Computed values

[r2SCAN meta-GGA] rhombohedral La3Pd8Cu (space group R3m): real part of the dielectric function at 633 nm = 1.8, imaginary part of the dielectric constant at a wavelength of 633 nm = 20